According to TPSS, Sn4CSi3 [Amm2] has a calculated band gap of 0.00 eV.
At the DFT (r2SCAN) level, Sc4Co3 [R-3m, #166] shows a ρλ product along the least favorable axis of 38.6 ×10⁻¹⁶ Ω m².
At the Boltzmann equation in PET-OMat, on a structure that the potential relaxed and DFT didn't level, Ca2VO4Cl [Pbcm, #57] (temperature: 300) shows a coherence (tunnelling) conductivity normalised to total κ_L at 300 K (BTE, MLIP force constants) of 41.16 %, a MLIP-BTE ratio of four-phonon to total scattering for heat-conducting modes at T = 300 K of 14.3 %, a phonon mean free path at 50% cumulative lattice thermal conductivity at 300 K (BTE, machine-learning potential) of 2.5 nm, a lattice contribution to the a-axis thermal conductivity at 300 K (MLFF + BTE) of 0.99 W/(m K), a lattice thermal conductivity κ_b at 300 K from BTE calculations with an ML potential of 1.71 W/(m K) and a lattice contribution to the c-axis thermal conductivity at 300 K from Boltzmann transport theory with a machine learning potential (MLP) of 1.38 W/(m K).
At the DFT (PBEsol) level, TeSO6 [R-3, #148] shows a C13 of 97.16 GPa, a C33 of 356.2 GPa, a C44 of 211.3 GPa, a Poisson's ratio from the Hill-averaged bulk and shear moduli of 0.120, a speed of sound (longitudinal, polycrystalline) of 7.632 km s⁻¹ and an aggregate shear-wave velocity V_S of 5.017 km s⁻¹.